Ti2Fe2RhPtAl2 (space group P-4m2) | DFT (r2SCAN) | calculated bandgap energy: 0.0 eV
orthorhombic K2MgTe2 (space group Ibam, #72) | hybrid DFT (HSE06) | calculated bandgap energy: 3.3 eV
monoclinic Ba2ZnSn2 (space group C2/m, #12) | DFT (r2SCAN) | calculated bandgap energy: 0.0 eV
tetragonal YTaGa (space group P4/nmm, #129), lattice fixed to that of ScTaGa | hybrid DFT (HSE06) | calculated bandgap energy: 0.0 eV
CaSi2Se2 (space group P-3m1) | hybrid DFT (HSE06) | calculated bandgap energy: 1.1 eV
tetragonal Rb2Sc2F4Br3Cl (space group I4mm, #107), -1.5% (001) biaxial strain | DD-RSH-CAM | calculated bandgap energy: 7.8 eV
thortveitite-type manganous pyrophosphate (space group C2/m, #12) | B3LYP | calculated bandgap energy: 5.5 eV
tetragonal USF (space group P4/nmm, #129) | DFT (r2SCAN) | calculated bandgap energy: 0.0 eV